Crystal & Symmetry & lab value & Functional & Remark & Result \\
\hline
MnFe$_3$O$_5$ & Cmcm, No. 63 & - & r2SCAN+U & - & vibrational entropy (50 K) 8.1 J/(mol K); vibrational entropy (100 K) 37.8 J/(mol K); vibrational entropy (200 K) 112.5 J/(mol K); vibrational entropy (298 K) 178.2 J/(mol K); vibrational entropy (600 K) 317.7 J/(mol K); vibrational entropy (1000 K) 428.4 J/(mol K) \\
CsYbAlTe$_3$ & Cmcm, No. 63 & - & r2SCAN+rVV10 & - & energy above hull 29 meV/atom; cohesive energy 3.63 eV/atom; states at Fermi level 0.43 per eV per atom; unenhanced Sommerfeld coefficient 6.00 mJ/(mol K²); density 5.41 g/cm³; formation energy with spin-orbit coupling -1.235 eV/atom \\
SrScRh4 & F-43m & - & r2SCAN & - & energy above hull 90 meV/atom; cohesive energy 5.04 eV/atom; states at Fermi level 0.67 per eV per atom; unenhanced Sommerfeld coefficient 9.48 mJ/(mol K²); density 8.60 g/cm³ \\
NbWSnP & Imm2, No. 44 & - & PBEsol+DMFT & - & electronic heat capacity coefficient γ 2.624 mJ/(mol K²) \\
melt-quenched amorphous Ge–Sb–Te–Se (22 at.% Ge, 22 at.% Sb, 32 at.% Te and 24 at.% Se) & - & - & r2SCAN+rVV10 & a learned potential made the glass & vibrational entropy at 300 K 5.52 k_B per atom; zero-point energy 21.2 meV/atom \\
Li2Mg2NiPtIn2 & P-4m2 & - & r2SCAN & - & energy above hull 5 meV/atom; cohesive energy 3.19 eV/atom; states at Fermi level 0.34 per eV per atom; unenhanced Sommerfeld coefficient 6.32 mJ/(mol K²); density 7.01 g/cm³; formation energy with spin-orbit coupling -0.475 eV/atom \\
AlB2-type vanadium diboride (VB2) & P6/mmm, No. 191 & Sommerfeld coefficient = 4.83 mJ/(mol K²) & PBEsol+DMFT & - & electronic heat capacity coefficient γ 3.552 mJ/(mol K²) \\
YRh$_4$P$_2$ & P4$_2$/mnm, No. 136 & - & r2SCAN & - & energy above hull 58 meV/atom; cohesive energy 5.65 eV/atom; states at Fermi level 0.60 per eV per atom; unenhanced Sommerfeld coefficient 9.87 mJ/(mol K²); density 8.90 g/cm³ \\